formula, symmetry, system, method, binding energy of the lowest direct exciton [eV], energy of the lowest bright exciton [eV], refractive index at 589 nm with excitons
palmierite-type V2Sr3O8, -, -0.75% uniaxial strain along [1-100], HSE06+BSE, 1.919, 3.922, 2.027
Na2HOCl, P4mm, -, G0W0+BSE, 1.134, 6.606, 1.572